Computed values

r²SCAN with spin–orbit coupling run on Cu2GaAlTe4 (space group I-4), electrons (remark: The undoped crystal's own electrons and holes change the coefficient by 10 μV/K or more up to 10¹⁸ per cm³ at 900 K, and the second set's often at heavier doping and lower temperature too. Those values hang on the gap, and on giving electrons and holes the same relaxation time. r2SCAN usually makes a gap too narrow. HSE06 gives these bands a gap of 1.39 eV) finished: Seebeck coefficient S at T = 300 K and doping concentration 1e+18 cm⁻³ = -386 uV/K, Seebeck coefficient S at T = 300 K and doping concentration 1e+19 cm⁻³ = -200 uV/K, Seebeck coefficient S at T = 300 K and doping concentration 1e+20 cm⁻³ = -84 uV/K, Seebeck coefficient S at T = 300 K and doping concentration 1e+21 cm⁻³ = -36 uV/K
r²SCAN+rVV10 run on YMgSc4Se8 (space group R3m) finished: resistivity × MFP, worst axis = 43.8 ×10⁻¹⁶ Ω m²
DD-RSH-CAM run on BaGa2Se4 (space group Cccm), interstitial H finished: trap level Et − Ev (1+/1-) = 2.45 eV, trap depth Ec − Et (1+/1-) = 0.99 eV
r2SCAN meta-GGA run on CeNpS3 (space group Pnma) finished: electron density-of-states effective mass = 0.91 m_0, effective density of states in the conduction band at 300 K = 2.2e+19 cm⁻³, separation between the lowest conduction band and the next one of the same spin = 0.21 eV, hole DOS mass mdh = 24 m_0, effective density of states in the valence band at 300 K = 3e+21 cm⁻³, ΔE to next VB (same spin) = 0.00 eV
r²SCAN+rVV10 run on LuRbS2 (space group R-3m), at 300 K finished: median heat-carrier MFP = 29 nm, median heat-carrier speed = 1.9 km/s, thermal-conductivity-weighted median phonon lifetime = 15 ps
r²SCAN+rVV10 with HSE06 band edges run on NbGa3(001) (I4/mmm) on a ZnGa2Se4(100) (I-4) substrate (remark: this method failed a lab check: a barrier's change between two metals on one substrate) finished: Schottky barrier Φn = 1.49 eV, Schottky barrier Φp = 0.93 eV
r2SCAN meta-GGA run on Mn2Pd3Pt4 (space group C2/m) finished: stiffness coefficient c11 = 285 GPa, stiffness coefficient c12 = 165 GPa, stiffness coefficient c13 = 132 GPa, stiffness coefficient c22 = 257 GPa, stiffness coefficient c23 = 173 GPa, stiffness coefficient c33 = 292 GPa
r2SCAN meta-GGA run on Ti6C4As (space group Cmcm) finished: interband ε2 at 0.5 eV = 52, interband ε2 at 0.75 eV = 42, interband ε2 at 1 eV = 32, interband ε2 at 1.25 eV = 23, interband ε2 at 1.5 eV = 19, interband ε2 at 2 eV = 18
r²SCAN+rVV10 run on Ba3LaS6Y (space group R-3c) finished: electron effective mass in the ab plane = 5.0 m_0, me* along c = 0.48 m_0
r2SCAN meta-GGA run on RuTeZr (space group F-43m) finished: theoretical direct band gap with SOC = 1.42 eV
r²SCAN+U run on CrO4Sc (space group Fddd) finished: calculated density = 3.85 g cm⁻³
r²SCAN+rVV10 run on Fm-3m CaO(100) on P4/nmm PbBrF(001) finished: work of separation = 0.27 J m⁻², d_min (film–substrate) = 3.23 angstrom, interfacial dipole = -0.23 eV